{"formula": "Ba2SrBi2", "sg": "P-3m1", "xc": "r²SCAN+rVV10", "average electron effective mass [m_0]": 0.37}
{"formula": "trigonal ordered CdS0.125Se0.875", "sg": "P3m1", "case": "In_{Cd} (site 7 of 8), 1/24 substitution", "xc": "DFT-HSE06", "remark": "doubtful: it includes the strain energy of another functional's geometry", "substitutional energy [eV]": 1.08}